Computed values

According to r2SCAN meta-GGA, AlCa10O50Si10TaTi8 (P-1, #2) has an absolute value of eQV_zz/h at the tantalum nucleus of 4188 MHz and a max. NQR freq. (Ta) of 893 MHz.

At the r2SCAN+U level, GaO8V3Zn2 (R-3, #148) shows an absolute value of eQV_zz/h at the gallium nucleus of 5.84 MHz, a max. NQR freq. (Ga) of 2.92 MHz, a V-site Vzz of -7.82 ×10²¹ V/m², a ηQ(V) of 0.33, an absolute value of eQV_zz/h at the vanadium nucleus of 9.83 MHz and a max. NQR freq. (V) of 2.08 MHz.

At the r2SCAN meta-GGA level, In3MgPd (P2_1/c, #14) shows an absolute value of eQV_zz/h at the palladium nucleus of 28.3 MHz and a max. NQR freq. (Pd) of 7.96 MHz.

At the r2SCAN meta-GGA level, Ni2ZrIn (Pmma) shows an absolute value of eQV_zz/h at the indium nucleus of 117 MHz and a max. NQR freq. (In) of 19.4 MHz.

According to r2SCAN meta-GGA, CuGd2Ni2 (Immm, #71) has an absolute value of eQV_zz/h at the nickel nucleus of 24.1 MHz, a max. NQR freq. (Ni) of 12.2 MHz, a Cu-site Vzz of -5.77 ×10²¹ V/m², a ηQ(Cu) of 1, an absolute value of eQV_zz/h at the copper nucleus of 30.7 MHz and a max. NQR freq. (Cu) of 17.7 MHz.

At the r2SCAN meta-GGA level, Ge2MoV5 (P-4m2, #115) shows an absolute value of eQV_zz/h at the germanium nucleus of 3.93 MHz and a max. NQR freq. (Ge) of 0.639 MHz.

At the r2SCAN meta-GGA level, Cl3La3O6U (P6_3/m, #176) shows an absolute value of eQV_zz/h at the chlorine nucleus of 4.34 MHz and a max. NQR freq. (Cl) of 2.33 MHz.

At the r2SCAN meta-GGA level, Ba2InGa (Amm2) shows an absolute value of eQV_zz/h at the gallium nucleus of 19.4 MHz and a max. NQR freq. (Ga) of 9.72 MHz.

According to r2SCAN+U, CrO4Zr (P2/c, #13) has an absolute value of eQV_zz/h at the zirconium nucleus of 29.5 MHz and a max. NQR freq. (Zr) of 7.89 MHz.